Simulation summary

[PBE] CsRuSb (P4/nmm): cell volume (Z = 2) = 248.7 Å³, volume per atom = 41.45 Å³